First-principles data

Within HSE, CaSc₂ZrO₆ [R3̄, #148] is found to have a unit cell volume (hexagonal axes) of 422.4 Å³ and a number of atoms in the cell of 30. HfRh₂Zn [Immm, #71] was studied in GGA-PBEsol, where its conventional cell volume (8 atoms) equals 119.0 Å³. BaRh₂Ge₂ [I4/mmm, #139] was studied in GGA-PBEsol, where its unit cell volume equals 204.2 Å³ and its number of atoms in the cell equals 10. Sr(SH)I [P2₁/m, #11] was studied in r2SCAN+rVV10, where its unit-cell volume (Z = 2) equals 220.3 Å³. Sr₂Ni₃ [P3̄m1, #164] was studied in r²SCAN, where its unit-cell volume (5 atoms) equals 124.9 Å³. ScTaO₃F₂ [C2/c, #15] was studied in r²SCAN, where its volume of the conventional unit cell (Z = 4) equals 369.0 Å³ and its volume per atom equals 13.18 Å³. Within rev-vdW-DF2, Hf₂Se₃S [P3̄m1, #164] is found to have a volume of the conventional unit cell (12 atoms) of 294.0 Å³. La₆NbNi [Pmmn, #59] was studied in r²SCAN, where its volume of the conventional unit cell (80 atoms) equals 2603 Å³. Ca₄SnSe₅ [I4/m, #87] was studied in r2SCAN+rVV10, where its unit-cell volume (20 atoms) equals 523.4 Å³. Within BLYP, LaPt₃B [Pm3̄m, #221] is found to have a volume of the conventional unit cell of 92.15 Å³ and a number of atoms in the cell of 5. Within HISS, Sr₄PtPd [C2/m, #12] is found to have a cell volume of 485.9 Å³ and a number of atoms in the cell of 12. W2TiVO8 [Pmmm] was studied in GGA-PBE (remark: doubtful), where its volume of the unit cell equals 130.5 Å³ and its number of formula units Z equals 1. Within vdW-DF3-opt2, CsYZnSe₃ [Cmcm, #63] is found to have a cell volume of 706.1 Å³, a number of formula units Z of 4 and a volume per atom of 29.42 Å³. Within r²SCAN, BaBe₂(BO₃)₂ [Fddd, #70] is found to have a conventional cell volume of 959.2 Å³ and a number of atoms in the cell of 88. Within r²SCAN, CsRbSrSe2O8 [R3m] is found to have a conventional cell volume (hexagonal axes, Z = 3) of 667.7 Å³. Within r2SCAN+U, Cu₃NbO₄ [I4̄2m, #121] is found to have a unit cell volume of 202.2 Å³ and a number of formula units Z of 2. Co4ZnSi3 [R3] was studied in GGA-PBEsol, where its volume of the conventional unit cell (hexagonal axes, 24 atoms) equals 261.4 Å³. carbon dioxide (CO₂) [Pnma, #62] was studied in r2SCAN+rVV10, where its unit-cell volume (Z = 4) equals 162.4 Å³ and its volume per atom equals 13.53 Å³. Within r²SCAN, NaI [Fm-3m] is found to have a unit cell volume (Z = 4) of 268.4 Å³. Within r²SCAN, NaAsTeO₆ [P3̄1c, #163] is found to have a conventional cell volume of 223.2 Å³ and a number of formula units Z of 2. Within r²SCAN, MnAg₇O₂ [C2/m, #12] is found to have a unit cell volume (40 atoms) of 611.2 Å³. Within rVV10, VZnSe₂ [P4̄m2, #115] is found to have a unit-cell volume of 91.92 Å³ and a number of formula units Z of 1. Within r²SCAN, Zr₂Ir₂Al₃Ga [Cm, #8] is found to have a conventional cell volume of 270.5 Å³, a number of formula units Z of 2 and a volume per atom of 16.91 Å³. HfMnPdRh [F4̄3m, #216] was studied in DFT-LDA, where its unit cell volume (16 atoms) equals 240.6 Å³ and its volume per atom equals 15.04 Å³. SrZnAsF [P4/nmm, #129] was studied in GGA-PBEsol, where its unit-cell volume equals 149.8 Å³ and its number of formula units Z equals 2. KYS2 [R-3m] was studied in PET-OMAD-S (machine-learned potential), where its volume of the conventional unit cell (hexagonal axes) equals 300.0 Å³ and its number of formula units Z equals 3. Within GGA-PBE, titania (TiO₂) [Fd3̄m, #227] is found to have a unit cell volume (24 atoms) of 592.6 Å³. Within r2SCAN+rVV10, RuSb2As2 [P21/c] is found to have a volume of the conventional unit cell of 219.7 Å³ and a number of formula units Z of 2. Within r²SCAN, ScY2AlN4 [Cmmm] is found to have a volume of the conventional unit cell of 202.4 Å³ and a number of formula units Z of 2. Within r2SCAN+U, CoRh3O6 [R-3m] is found to have a unit-cell volume (hexagonal axes, 30 atoms) of 333.9 Å³ and a volume per atom of 11.13 Å³. Within non-SCC DFTB (tight binding), BN [Fm-3m] is found to have a unit cell volume (8 atoms) of 56.34 Å³. Within PET-OMat-S (machine-learned potential), full-Heusler Rh₂FeSn [Fm3̄m, #225] is found to have a unit cell volume (16 atoms) of 245.6 Å³ and a volume per atom of 15.35 Å³.